Calculations on ordered PbTe0.75Se0.25 in No. 221 with DFT (LDA) yield a cell volume (8 atoms) of 251.9 Å³.